Computed values

At the DFT-HSE06 level, wurtzite aluminum antimonide (space group P6₃mc) shows a unit cell volume of 117.5 Å³ and a number of formula units Z of 2.

According to DFT-PBEsol, W₆CoRh₅ (space group P1) has a unit cell volume (12 atoms) of 170.2 Å³.

According to DFT-HSE06, TlVTe₃ (space group C222₁) has a unit cell volume of 598.9 Å³ and a number of formula units Z of 4.

According to EAM (force field), body-centered cubic gold has a unit cell volume of 33.91 Å³, a number of atoms in the cell of 2 and a volume per atom of 16.96 Å³.

At the DFT-r2SCAN level, Yb₅O₄(SeO₃)₂Cl₃ (space group C2/m) shows a unit cell volume (Z = 2) of 620.0 Å³.

According to r2SCAN+rVV10, elpasolite CLYB has a unit cell volume (40 atoms) of 1317 Å³ and a volume per atom of 32.92 Å³.

At the PET-MAD-S 1.6 (machine-learned potential) level, SnGe2S3 (space group I4/mmm) shows a unit cell volume (Z = 2) of 261.2 Å³.

At the r2SCAN+rVV10 level, CsRbGeS₃ (space group C2/m) shows a unit cell volume of 757.4 Å³ and a number of atoms in the cell of 24.

According to DFT-r2SCAN, Li₂ZnGeS₄ (space group Pc) has a unit cell volume of 321.3 Å³ and a number of atoms in the cell of 16.

According to DFT-PBEsol, HgZn₂S₂Te (space group P3m1) has a unit cell volume (Z = 1) of 144.5 Å³.

According to DFT-r2SCAN, SrRu2O6 (space group P-31m) has a unit cell volume of 122.4 Å³ and a number of formula units Z of 1.

According to DFT-r2SCAN, Ga₃Sb₄BN₈ (space group P3m1) has a unit cell volume (16 atoms) of 238.8 Å³.

At the SevenNet-0+D3(BJ) (machine-learned potential) level, C₅H₁₃O₃P (space group P2₁/c) shows a unit cell volume of 795.5 Å³ and a number of atoms in the cell of 88.

According to DFT-PBEsol, AgZn (space group Fd-3m) has a unit cell volume of 246.1 Å³ and a number of formula units Z of 8.

At the SCAN level, Nb₄B₂SnGe (space group P6̄m2) shows a unit cell volume (8 atoms) of 123.6 Å³ and a volume per atom of 15.45 Å³.

At the DFT (LDA) level, Sn₃STe₂ (space group I4/mmm) shows a unit cell volume of 337.8 Å³ and a number of atoms in the cell of 12.